Simulation summary

| crystal | symmetry | method | result |
|---|---|---|---|
| trigonal CdMgS₂ | P3̄m1, no. 164 | r2SCAN-L | unit cell volume 228.7 Å³; number of atoms in the cell 12 |
| SrCaCu2O4 | P4/mmm | PET-OMat-S (machine-learned potential) | unit cell volume 102.2 Å³; number of formula units Z 1 |
| cubic ZnAgYCa | F4̄3m, no. 216 | PET-MAD-S 1.6 (machine-learned potential) | unit cell volume 380.7 Å³; number of formula units Z 4 |
| orthorhombic NbTaO₄ | Cmmm, no. 65 | SevenNet-0 (machine-learned potential) | unit cell volume (12 atoms) 145.6 Å³; volume per atom 12.14 Å³ |
| NbMn2Ni9 | P4/mmm | r2SCAN | unit cell volume (Z = 1) 138.1 Å³ |
| orthorhombic Sr₂GeO₄ | Ama2, no. 40 | rigid-ion Morse (force field) | unit cell volume (Z = 4) 454.1 Å³; volume per atom 16.22 Å³ |
| Cs2AgU3S8 | Cm | r2SCAN+rVV10 | unit cell volume 899.4 Å³; number of formula units Z 2 |
| LiPbBrCl2 | Cmcm | r2SCAN+rVV10 | unit cell volume (Z = 4) 511.8 Å³ |
| tetragonal Pb₄S₃Se | P4/mmm, no. 123 | PBEsol | unit cell volume (8 atoms) 211.3 Å³ |
| rhombohedral NbTaLi₂O₆ | R3, no. 146 | PBEsol | unit cell volume (hexagonal axes, 30 atoms) 314.8 Å³ |
| rhombohedral NbHf₂N₂ | R3̄m, no. 166 | r2SCAN+rVV10 | unit cell volume (hexagonal axes) 202.2 Å³; number of formula units Z 3 |
| rock-salt InN | Fm3̄m, no. 225 | PBE | unit cell volume 104.5 Å³; number of atoms in the cell 8 |
| trigonal GaInAsSb | P3m1, no. 156 | SCAN+rVV10 | unit cell volume 113.4 Å³; number of formula units Z 1 |
| C5H10N2NiO8 | P-1 | r2SCAN+rVV10 | unit cell volume (Z = 2) 471.6 Å³; volume per atom 9.068 Å³ |
| ZnIr2Sn2 | P-3m1 | MS0 | unit cell volume 88.56 Å³; number of atoms in the cell 5 |
| trigonal Zn₃N₂ | P3̄m1, no. 164 | r2SCAN+D3(BJ)-ATM | unit cell volume 53.96 Å³; number of atoms in the cell 5 |